Calculated properties

1T-ZrTe2 (P-3m1)
functional: PBEsol + spin-orbit coupling
superconducting gap Δ: 0.019 meV
London magnetic penetration depth: 78 nm
SC coherence length (ξ): 3900 nm
Sommerfeld constant γ including the electron-phonon factor (1 + λ): 3.8 mJ/(K² mol of formula units)
total DOS at the Fermi level (both spins): 0.40 per eV per atom
unscreened plasma frequency: 3.0 eV

SrPd5 (P6/mmm)
functional: r²SCAN
superconducting gap Δ: 0.017 meV
London magnetic penetration depth: 50 nm
SC coherence length (ξ): 3800 nm
Sommerfeld constant γ including the electron-phonon factor (1 + λ): 17 mJ/(K² mol of formula units)
total DOS at the Fermi level (both spins): 0.87 per eV per atom
unscreened plasma frequency: 4.7 eV

hexagonal GaGeSr (P6₃/mmc)
functional: r²SCAN
superconducting gap Δ: 0.55 meV
relative width of the superconducting gap distribution: 38 %
London magnetic penetration depth: 91 nm
SC coherence length (ξ): 100 nm
Sommerfeld constant γ including the electron-phonon factor (1 + λ): 4.2 mJ/(K² mol of formula units)
total DOS at the Fermi level (both spins): 0.34 per eV per atom

hexagonal C₂SbSeZr₄ (P6̄m2)
functional: PBEsol + spin-orbit coupling
superconducting gap Δ: 0.024 meV
London magnetic penetration depth: 58 nm
SC coherence length (ξ): 3500 nm
Sommerfeld constant γ including the electron-phonon factor (1 + λ): 8.7 mJ/(K² mol of formula units)
total DOS at the Fermi level (both spins): 0.34 per eV per atom
unscreened plasma frequency: 4.0 eV